First-principles data

We ran DFT (r2SCAN) on Ta2Cr2C3 (space group R-3m) and found that its volume of the conventional unit cell (hexagonal axes) is 235.2 Å³ and its number of formula units Z is 3.

When Zr3In2Zn (space group P4/mmm) is calculated with hybrid DFT (HSE06), the volume of the conventional unit cell (Z = 1) is 124.2 Å³.

We ran SevenNet-0 (machine-learned potential) on Bi4AlGa3O12 (space group P2) and found that its volume of the conventional unit cell is 286.8 Å³ and its number of formula units Z is 1.

We ran SevenNet-l3i5 (machine-learned potential) on Au3AgCu4Sn4 (space group Amm2) and found that its volume of the conventional unit cell (Z = 2) is 451.7 Å³ and its volume per atom is 18.82 Å³.

We ran SevenNet-l3i5 (machine-learned potential) on lutetium orthoniobate (LuNbO4) (space group Cmmm) and found that its volume of the conventional unit cell (Z = 2) is 157.5 Å³.

We ran PET-OMat-S (machine-learned potential) on Fe5Co3B8 (space group Cm) and found that its volume of the conventional unit cell (32 atoms) is 252.0 Å³.

We ran PET-MAD-S 1.6 (machine-learned potential) on Tl2Pb2S3 (space group C2/m) and found that its volume of the conventional unit cell is 410.9 Å³ and its number of formula units Z is 2.

When Mn2Fe3Co7 (space group Fmmm) is calculated with MEAM (force field), the volume of the conventional unit cell (48 atoms) is 547.5 Å³ and the volume per atom is 11.41 Å³.

We ran r2SCAN+U on Sr8Y3Cu8ScNb4O32 (space group P1) and found that its volume of the conventional unit cell is 690.5 Å³ and its number of atoms in the cell is 56.

We ran PET-OMAD-S (machine-learned potential) on InAl3As4 (space group P-43m) and found that its volume of the conventional unit cell (8 atoms) is 192.9 Å³.

When PtCuAl4 (space group I422) is calculated with DFT (PBEsol), the volume of the conventional unit cell (Z = 2) is 182.8 Å³ and the volume per atom is 15.23 Å³.

When ZnIn2SnO6 (space group R3) is calculated with hybrid DFT (HSE06), the volume of the conventional unit cell (hexagonal axes, 30 atoms) is 362.7 Å³ and the volume per atom is 12.09 Å³.

We ran DFT (PBE) on HfTiSiGeO8 (space group I-4m2) and found that its volume of the conventional unit cell (24 atoms) is 261.7 Å³.

When Rb2SnH5F (space group I4mm) is calculated with SevenNet-0 (machine-learned potential), the volume of the conventional unit cell (18 atoms) is 325.6 Å³.

We ran DFT (r2SCAN) on Ta2Nb2C3As (space group P63/mmc) and found that its volume of the conventional unit cell is 202.2 Å³, its number of formula units Z is 2 and its volume per atom is 12.64 Å³.

When CuAg2Pd (space group I4/mmm) is calculated with TM, the volume of the conventional unit cell is 119.3 Å³, the number of formula units Z is 2 and the volume per atom is 14.91 Å³.

We ran r2SCAN+rVV10 on CsK2PuCl6 (space group R3) and found that its volume of the conventional unit cell (hexagonal axes) is 1064 Å³ and its number of atoms in the cell is 30.

We ran DFT (r2SCAN) on Hf5ZrSn2Ge (space group Amm2) and found that its volume of the conventional unit cell (Z = 2) is 381.9 Å³ and its volume per atom is 21.21 Å³.

When Hg3P2Cl2 (space group C2/m) is calculated with r2SCAN+rVV10, the volume of the conventional unit cell is 409.4 Å³ and the number of atoms in the cell is 14.

When GeHf6C6Sn (space group R3m) is calculated with DFT (r2SCAN), the volume of the conventional unit cell (hexagonal axes) is 714.8 Å³ and the number of formula units Z is 3.

When cubic rubidium lead triiodide is calculated with PET-OMAD-S (machine-learned potential), the volume of the conventional unit cell (Z = 1) is 242.4 Å³.

We ran DFT (r2SCAN) on La2NBrCl2 (space group C2/c) and found that its volume of the conventional unit cell (24 atoms) is 623.3 Å³.

We ran PET-OMat-S (machine-learned potential) on Ti2ZrCN2 (space group P3m1) and found that its volume of the conventional unit cell (Z = 1) is 64.31 Å³.

We ran HISS on Ca6Sc2O (space group Fm-3m) and found that its volume of the conventional unit cell (Z = 4) is 1138 Å³.

When Rb2PtF4Cl2 (space group I4/mmm) is calculated with DFT (LDA), the volume of the conventional unit cell (18 atoms) is 327.4 Å³.

We ran DFT (r2SCAN) on Na2ZnSiSe4 (space group I-42m) and found that its volume of the conventional unit cell (16 atoms) is 363.8 Å³.

When NbWS4 (space group P2/m) is calculated with r2SCAN+rVV10, the volume of the conventional unit cell (6 atoms) is 113.7 Å³.

When CaVMnP2 (space group I-4m2) is calculated with DFT (PBEsol), the volume of the conventional unit cell is 152.9 Å³ and the number of formula units Z is 2.

When Mn2Be4C3 (space group P-3m1) is calculated with r2SCAN+rVV10, the volume of the conventional unit cell is 74.70 Å³, the number of formula units Z is 1 and the volume per atom is 8.300 Å³.

We ran PET-MAD-S 1.6+D3(BJ) (machine-learned potential) on In3AlGa2S3Se3 (space group Cm) and found that its volume of the conventional unit cell (48 atoms) is 1211 Å³.

When SrHOI (space group P63mc) is calculated with MACE-MPA-0 (machine-learned potential), the volume of the conventional unit cell is 187.1 Å³ and the number of atoms in the cell is 8.

When NaAgSe2 (space group C2/m) is calculated with r2SCAN+rVV10, the volume of the conventional unit cell is 202.9 Å³ and the number of atoms in the cell is 8.